GGA-PBEsol run on Cu8In3Sn in Cm, neutral Cu vacancy (site 4 of 4), 36-atom cell finished: mean radial shift ⟨Δr⟩ of the defect's first neighbours (negative if inward) = -0.028 Å, maximum change in position of a host atom = 0.071 Å
r2SCAN+D3(BJ) run on Hf2NbS10Zr2 in P3m1, #156, neutral S monovacancy (site 8 of 10), 45-atom supercell finished: mean radial shift ⟨Δr⟩ of the defect's first neighbours (negative if inward) = 0.295 Å, maximum change in position of a host atom = 0.313 Å
GGA-PBEsol run on ordered Ga0.2Al0.8Sb in I-4, #82, neutral Sb monovacancy (next to 3 Al and 1 Ga), 30-atom supercell finished: mean radial shift ⟨Δr⟩ of the defect's first neighbours (negative if inward) = -0.351 Å, maximum change in position of a host atom = 0.696 Å
r²SCAN run on SrFeCr2O8 in P-3m1, neutral O vacancy (1-fold site), 36-atom cell finished: mean radial shift ⟨Δr⟩ of the defect's first neighbours (negative if inward) = 0.465 Å, maximum change in position of a host atom = 0.465 Å
r2SCAN+D3(BJ) run on Hf3S4Te2 in P3m1, #156, neutral Hf monovacancy (site 3 of 3), 36-atom supercell (remark: doubtful: the cell, or its vacuum, may be too small for this result) finished: mean radial shift ⟨Δr⟩ of the defect's first neighbours (negative if inward) = -0.025 Å, maximum change in position of a host atom = 0.377 Å
r²SCAN run on AsCSc3 in Cmcm, #63, neutral C monovacancy, 30-atom supercell finished: mean radial shift ⟨Δr⟩ of the defect's first neighbours (negative if inward) = 0.100 Å, maximum change in position of a host atom = 0.168 Å
GGA-PBEsol run on FeNiZn2 in P4mm, #99, neutral Fe-on-Zn antisite defect (next to 4 Ni and 8 Zn), 32-atom supercell finished: mean radial shift ⟨Δr⟩ of the defect's first neighbours (negative if inward) = -0.033 Å, maximum change in position of a host atom = 0.036 Å
r²SCAN run on Ge2IrNiSi2 in R-3m, #166, neutral Si-on-Ir antisite defect, 24-atom supercell finished: mean radial shift ⟨Δr⟩ of the defect's first neighbours (negative if inward) = 0.038 Å, maximum change in position of a host atom = 0.126 Å
r²SCAN run on F6InPt in P-1, #2, neutral F monovacancy (site 2 of 3), 32-atom supercell finished: mean radial shift ⟨Δr⟩ of the defect's first neighbours (negative if inward) = -0.396 Å, maximum change in position of a host atom = 0.795 Å